Re3Fe7Ni2Pd2 (P4mm), keeping the Mn3Fe7Ni2Pd2 lattice | HSE06 | electronic DOS in a window of about ±0.4 eV centered on the Fermi energy 0.514 states/eV per atom | spin polarisation of the electronic states near the Fermi level -42.22 % | highest spin moment of any atom 3.224 μB
Cs4OCl2 (C2/m) | r²SCAN+rVV10 shifted to the HSE06 gap | lowest photon energy with direct absorption coefficient α_dir ≥ 1 μm⁻¹ 3.95 eV | calculated blueshift of the absorption onset from the bandgap 1.05 eV | lowest photon energy with direct absorption coefficient α_dir ≥ 10 μm⁻¹ 4.57 eV | linear absorption coefficient (direct transitions, 589 nm) 0.00 per μm | ideal solar cell efficiency η (thickness L = 0.5 μm, direct absorption) 0.8 %
In2S3 (P61) | HSE06 | calculated direct band gap 2.71 eV | calculated Eg (with SOC) 2.71 eV; vs expt.: In2S3 (β, I41/amd): smallest direct gap = 2.03 eV (300 K, optical), band gap = 2.1 eV (indirect)
NbVS2 (Pnma) | r2SCAN | stiffness matrix element C44 69.2 GPa | stiffness matrix element C55 64.2 GPa | stiffness matrix element C66 127 GPa
Na2HgSnSSe3 (Cm) | PET-OMAD-S (machine-learned potential) | cell volume per atom 26.7 Å³ per atom
GaAs/In0.375Al0.0625Ga0.5625P, strained to GaAs (110) | HSE06 with spin–orbit coupling | conduction band step from the first layer to the second layer 0.248 eV | valence band step from the second layer to the first layer 0.471 eV | calculated band gap of the first layer 1.304 eV | calculated band gap of the second layer 2.023 eV
CaAl2O(BO3)2 (R-3c), F(O), Wyckoff position 6a (0, 0, 0.25) | r²SCAN with HSE06 band edges | ZPL energy for hole capture by the -1 charge state 4.93 eV | E_rel (h⁺ capture at q = -1) 1.77 eV | mean phonon energy Eph for capture of a hole by the -1 charge state 69 meV | Huang–Rhys factor S (lower bound, hole capture, q = -1) 25.6 | classical barrier ΔEb for non-radiative hole capture in the -1 charge state 1.42 eV | Eem (radiative h⁺ capture, initial charge -1) 3.16 eV
ScRhGa2 (Cmcm) | r2SCAN | bulk modulus B 125 GPa
NiSn(SO4)2 (C2/m) | r²SCAN+U | valence-band separation Ev1 − Ev2 within the VBM spin channel 0.11 eV
NbVS4 (Pm) | r²SCAN+rVV10 shifted to the HSE06 gap | calculated blueshift of the absorption onset from the bandgap 0.02 eV | lowest photon energy with direct absorption coefficient α_dir ≥ 10 μm⁻¹ 1.17 eV | linear absorption coefficient (direct transitions, 589 nm) 18 per μm | ideal solar cell efficiency η (thickness L = 0.5 μm, direct absorption) 30.9 %
CrThS3 (Pnma) | r2SCAN | cell volume per atom 20.8 Å³ per atom
Sr2CdI6 (P-31m) | r²SCAN+rVV10 | energy separation ΔE to the next valence band 0.20 eV
amorphous Ga75Co25 | r2SCAN (remark: a learned potential made the glass) | mass density (ρ) 7.40 g/cm^3
Rb2DyBiSe4 (P2/m) | r²SCAN+rVV10 | ΔHf -1.48 eV/atom
perovskite YRuO3 | PBEsol+U | ε_inf 7.24 | ε_ionic 9.23 | index of refraction 2.69 | refractive index anisotropy (Δn) 0.053 | electronic zero-frequency reflectivity R(0) 0.210 | clamped-ion polarisability 9.12 Å³ per formula unit
LiNp2F8 (C2/m) | r²SCAN+U | ΔHf -3.85 eV/atom